DFT results

formula & space group & system & functional & computed band gap Eg [eV] \\
\hline
C15 NbCr2 & Fd-3m & -1% uniaxial strain along [110] & PBEsol+DMFT & 0.00 \\
MnSeTe & - & two-dimensional crystal & r2SCAN+rVV10+SOC & 0.00 \\
Lu2Ba3O6 & I4/mmm, tetragonal & - & HSE & 3.87 \\
Ag5YSr2S6 & C2/m, monoclinic & - & r²SCAN & 1.68 \\
Ni3Au2Sn2 & R-3m & - & r²SCAN & 0.00 \\
C14H26MnO20S2 & P-1, triclinic & - & HSE & 3.63 \\
AgGa5Se8 & P-42m & - & r2SCAN+rVV10 & 0.91 \\
Nb2Sr6O11 & P1, triclinic & - & HSE & 5.12 \\